Calculated properties

Task: estimate the HSE06 + SOC result for holes in La2ScSbO7 in Imma.
Answer: Seebeck coefficient at 600 K and a carrier concentration of 1e+18 cm⁻³ 683 μV K⁻¹, Seebeck coefficient at 600 K and a carrier concentration of 1e+19 cm⁻³ 485 μV K⁻¹, Seebeck coefficient at 600 K and a carrier concentration of 1e+20 cm⁻³ 293 μV K⁻¹ and Seebeck coefficient at 600 K and a carrier concentration of 1e+21 cm⁻³ 131 μV K⁻¹